Ba2Pd4GeBi3 (space group P-4m2) by r²SCAN+rVV10 => orbital-resolved DOS at E_F for Ba 5d (eV⁻¹ per Ba atom) 0.50, orbital-resolved DOS at E_F for Pd 4d (eV⁻¹ per Pd atom) 0.35, orbital-resolved DOS at E_F for Ge 4s (eV⁻¹ per Ge atom) 0.11, orbital-resolved DOS at E_F for Ge 4p (eV⁻¹ per Ge atom) 0.57, orbital-resolved DOS at E_F for Bi 6s (eV⁻¹ per Bi atom) 0.043, orbital-resolved DOS at E_F for Bi 6p (eV⁻¹ per Bi atom) 0.63
Y2FeCrO6 (space group P2_1/c) by r²SCAN+U => hole effective mass along b 3.4 m₀, hole mass m_h at 11 degrees from [10−1] 4.0 m₀, hole mass m_h at 24 degrees from [101] 4.5 m₀
Hf3O3N2 (space group Cm), O-site Cl, Wyckoff position 2a (0.91, 0, 0.82) by r²SCAN with HSE06 band edges => number of unpaired electrons in the +1 charge state 0.00, number of unpaired electrons in the 0 charge state 1, number of unpaired electrons in the -1 charge state 0.00
1T-PdTe2 by G₀W₀@r²SCAN => G0W0 quasiparticle lifetime of electrons 2 eV above the Fermi level 4.0 fs, G0W0 electron inelastic mean free path at 2 eV 2.6 nm, G0W0 electron inelastic mean free path at 5 eV 2.5 nm, τ_h at 2 eV (G₀W₀) 8.6 fs, G0W0 hole inelastic mean free path at 2 eV 6.1 nm
YSnF7 (space group P21/c) by r2SCAN => high-frequency dielectric constant 2.19, ionic contribution to the dielectric constant 4.12, refractive index 1.48, double refraction 0.005, R (below E_g) 0.037, electronic polarizability 8.85 Å³ per formula unit
CsMnP2Se7 (space group C2) by r²SCAN+rVV10 => cell volume per atom 28.6 Å3/atom
Cu2CdSnTeS3 (001) (space group Cm) by r2SCAN => surface energy 0.28 J/m2
CrTe3 (space group P-1) by r²SCAN+rVV10 => minimum Cr–Te interatomic distance 2.72 Å, shortest Te–Te distance 2.74 Å